At the r2SCAN meta-GGA level, BeCdSSe [Pmc21] shows a computed smallest direct gap of 2.470 eV.
According to DD-RSH-CAM, rhombohedral NaBrF$_2$ [#166] has a computed smallest direct gap of 6.125 eV and a 50th-percentile optical transition energy of 14.51 eV.
At the RS-DDH level, rhombohedral Cs$_3$K$_2$AuSb$_2$ [#166] (+2.4% (0001) biaxial strain) shows a computed smallest direct gap of 2.042 eV.
At the GLLB-SC level, tetragonal ZnSiN$_2$ [#122] (+2% (110) biaxial strain) shows a computed smallest direct gap of 4.931 eV.
At the r2SCAN+D3(BJ) level, rhombohedral Y$_6$MoO$_{12}$ [#148] (+1.5% [11$\bar{2}$0] uniaxial strain) shows a computed smallest direct gap of 2.695 eV.
According to r2SCAN meta-GGA, a (010) slab of monoclinic AcHO$_2$ [#11] (slab thickness = 12.2 Å) has a computed smallest direct gap of 3.316 eV.
At the mBJ level, bromellite (BeO) (+1.2% [1$\bar{1}$00] uniaxial strain) shows a computed smallest direct gap of 9.507 eV. Experiment gives unstrained BeO (P63mc) a band gap of 10.6 eV.
At the evGW@r2SCAN level, orthorhombic SrCaI$_4$ [#65] shows a computed smallest direct gap of 6.885 eV.